| Compound | Symmetry | System | Method | Remark | Result |
|---|---|---|---|---|---|
| Im-3m Cr(110) on a Fd-3m MgAl₂O₄(110) substrate | - | - | r2SCAN+rVV10 with HSE06 band edges | this method failed a lab check: a barrier's change between two metals on one substrate | barrier height Φ_Bn 3.06 eV; barrier height Φ_Bp 4.21 eV |
| Pt₃SrSi | C2/m | - | r²SCAN | - | Sr-site V_zz 6.84 ×10²¹ V/m²; strontium electric field gradient (EFG) asymmetry parameter 0.23; Sr quadrupolar coupling constant C_Q (absolute value) 50.5 MHz; highest pure quadrupole resonance frequency of strontium 8.37 MHz; Si-site V_zz -1.84 ×10²¹ V/m²; silicon electric field gradient (EFG) asymmetry parameter 0.11 |
| Ir₁₋ₓRhₓ (x = 0.508) | Fm-3m | randomly substituted solid solution | r²SCAN | - | mixing enthalpy -22.9 meV per atom; regular solution parameter Ω -0.092 eV per shared site; ρ_calc 17.48 g/cm^3; relative volume deviation from Vegard's law -0.1 % |
| Lu₂O₂S | P-3m1 | - | r²SCAN | without LO-TO splitting | ω_max(Γ) 491 1/cm |